Computed values

At the r2SCAN meta-GGA level, CaCd2In (space group Cmcm) shows a 4d orbital population per Cd atom (occupied states) of 10, an occupied Cd 4d band centre relative to EF of -9.09 eV, a 5s orbital population per In atom (occupied states) of 1.6, an occupied In 5s band centre relative to EF of -5.44 eV, a 5p orbital population per In atom (occupied states) of 3.6 and an occupied In 5p band centre relative to EF of -2.00 eV.
According to r2SCAN meta-GGA, MgFePd4Ga2 (space group P4/mmm) has a 4p orbital population per Ga atom (occupied states) of 2.5 and an occupied Ga 4p band centre relative to EF of -3.64 eV.
According to r2SCAN meta-GGA, KFeRhSe3 (space group P-1) has a 3p orbital population per K atom (occupied states) of 6.0, a DOS-weighted average of E − E_VBM over occupied K 3p states of -14.74 eV, a 3d orbital population per Fe atom (occupied states) of 6.5, a DOS-weighted average of E − E_VBM over occupied Fe 3d states of -3.45 eV, a 4d orbital population per Rh atom (occupied states) of 8.0 and a DOS-weighted average of E − E_VBM over occupied Rh 4d states of -2.80 eV.
At the r2SCAN meta-GGA level, Y3RuPt2 (space group P4/mmm) shows a 4d orbital population per Y atom (occupied states) of 2.0, an occupied Y 4d band centre relative to EF of -2.68 eV, a 4d orbital population per Ru atom (occupied states) of 7.5, an occupied Ru 4d band centre relative to EF of -1.71 eV, a 5d orbital population per Pt atom (occupied states) of 9.0 and an occupied Pt 5d band centre relative to EF of -3.50 eV.
According to r2SCAN meta-GGA, La2Cu4AuGe3 (space group P-4m2) has a 5d orbital population per La atom (occupied states) of 2.2, an occupied La 5d band centre relative to EF of -2.67 eV, a 4f orbital population per La atom (occupied states) of 0.2, an occupied La 4f band centre relative to EF of -1.95 eV, a 3d orbital population per Cu atom (occupied states) of 9.7 and an occupied Cu 3d band centre relative to EF of -3.26 eV.
At the r2SCAN meta-GGA level, ScMg3 (space group P4/mmm) shows a 3d orbital population per Sc atom (occupied states) of 2.3 and an occupied Sc 3d band centre relative to EF of -0.83 eV.
At the r2SCAN meta-GGA level, Au6Zn8Ge (space group R-3) shows a 4p orbital population per Ge atom (occupied states) of 3.4 and an occupied Ge 4p band centre relative to EF of -3.88 eV.
According to r2SCAN meta-GGA, TlYHgF6 (space group P312) has a 5d orbital population per Hg atom (occupied states) of 9.9, a DOS-weighted average of E − E_VBM over occupied Hg 5d states of -4.23 eV, a 2p orbital population per F atom (occupied states) of 5.6 and a DOS-weighted average of E − E_VBM over occupied F 2p states of -2.67 eV.
According to r2SCAN+rVV10, ThOBr (space group R-3m) has a 6d orbital population per Th atom (occupied states) of 1.7, a DOS-weighted average of E − E_VBM over occupied Th 6d states of -4.81 eV, a 5f orbital population per Th atom (occupied states) of 0.7, a DOS-weighted average of E − E_VBM over occupied Th 5f states of -3.25 eV, a 2p orbital population per O atom (occupied states) of 4.6 and a DOS-weighted average of E − E_VBM over occupied O 2p states of -6.24 eV.
At the r2SCAN+U level, Rb2BiCu3F12 (space group C2/m) shows a 3d orbital population per Cu atom (occupied states) of 8.9, a DOS-weighted average of E − E_VBM over occupied Cu 3d states of -3.28 eV, a 2p orbital population per F atom (occupied states) of 5.7 and a DOS-weighted average of E − E_VBM over occupied F 2p states of -2.43 eV.
According to r2SCAN meta-GGA, Ca2Cu2O5 (space group Pna2_1) has a 3d orbital population per Cu atom (occupied states) of 9.0, a DOS-weighted average of E − E_VBM over occupied Cu 3d states of -2.86 eV, a 2p orbital population per O atom (occupied states) of 5.1 and a DOS-weighted average of E − E_VBM over occupied O 2p states of -2.17 eV.
At the r2SCAN+rVV10 level, SAt2O6 (space group C2/c) shows a 3p orbital population per S atom (occupied states) of 1.2, a DOS-weighted average of E − E_VBM over occupied S 3p states of -7.20 eV, a 6p orbital population per At atom (occupied states) of 3.2, a DOS-weighted average of E − E_VBM over occupied At 6p states of -2.96 eV, a 2p orbital population per O atom (occupied states) of 4.8 and a DOS-weighted average of E − E_VBM over occupied O 2p states of -3.75 eV.